First-principles data

| Compound | Symmetry | Theory | Reflectance (λ = 450 nm) [%] | Reflectance (λ = 550 nm) [%] | Reflectance (λ = 633 nm) [%] | Reflectance (λ = 650 nm) [%] |
|---|---|---|---|---|---|---|
| Zr2VAgN | No. 123 | r2SCAN | 52 | 55 | 51 | 51 |
| SrPtZnGa | No. 160 | r2SCAN | 46 | 66 | 69 | 69 |
| FeNi4 | Immm | r2SCAN | 66 | 65 | 66 | 66 |
| Sc3RhAl3Sn2 | P-62m | r2SCAN | 48 | 47 | 50 | 52 |
| Sr3Pd2Au | Cmmm | r2SCAN | 49 | 56 | 57 | 57 |
| Sc6Mg2CS | No. 225 | r2SCAN | 47 | 51 | 52 | 51 |
| Ag6InBi | No. 25 | r2SCAN | 61 | 68 | 72 | 72 |
| LaTiPt2Zn | No. 119 | r2SCAN | 44 | 48 | 55 | 54 |
| Y2Ir3CuGe4 | No. 115 | r2SCAN | 37 | 46 | 57 | 60 |
| Ni2PdZn8 | No. 12 | r2SCAN | 58 | 55 | 57 | 58 |
| Pd7SnSb2 | No. 139 | r2SCAN | 51 | 62 | 63 | 64 |
| Ca3Pt8Cu | R3m | r2SCAN | 54 | 57 | 61 | 62 |
| Sr2Ag4AuZn3 | No. 115 | r2SCAN | 77 | 78 | 76 | 75 |
| V7Ga3H2 | No. 65 | r2SCAN | 55 | 56 | 59 | 60 |
| La3Cu2Au3 | Cmcm | r2SCAN | 43 | 54 | 62 | 63 |
| Li3SmSb2 | No. 164 | r2SCAN | 41 | 40 | 42 | 43 |
| Ti6NSe2 | No. 12 | r2SCAN | 51 | 54 | 56 | 57 |
| CoIrP | No. 216 | r2SCAN | 42 | 56 | 56 | 55 |
| Au6AlGe | No. 139 | r2SCAN | 58 | 66 | 68 | 68 |
| AgI2Br4 | No. 1 | r²SCAN+rVV10 | 27 | 27 | 30 | 32 |
| Ag9ZnAl2 | No. 123 | r2SCAN | 61 | 79 | 77 | 77 |
| Pd8Bi2P | No. 71 | r2SCAN | 46 | 55 | 58 | 59 |
| ordered Ba3PBr1.5Cl0.5 | No. 12 | r²SCAN+rVV10 | 16 | 16 | 11 | 9 |
| PtAg3Au4 | No. 71 | r2SCAN | 56 | 66 | 72 | 73 |